Simulation summary

r2SCAN+U shifted to the HSE06 gap gives Li2MnIrO6 (C2) a na(589 nm) of 2.87, a refractive index along c* at a wavelength of 589 nm of 2.97 and a refractive index for 589 nm light polarised parallel to the b-axis of 3.03.

r2SCAN+U+rVV10 gives NbVCl6 (P-31m) a formation energy from the elements of -1.52 eV/atom.

r2SCAN with HSE06 band edges predicts that an oxygen atom occupying a phosphorus lattice site (O_P) in Ga4As3P (#215) (at the chemical potential limit most favorable to the defect) has a defect formation energy E^f for a mid-gap Fermi level of 2.33 eV.

r2SCAN+rVV10 shifted to the HSE06 gap gives RbAgIBr6 (#44) a calculated absorption onset energy minus bandgap of 0.18 eV and a photon energy hν at the 10 per micron onset of direct absorption of 1.28 eV.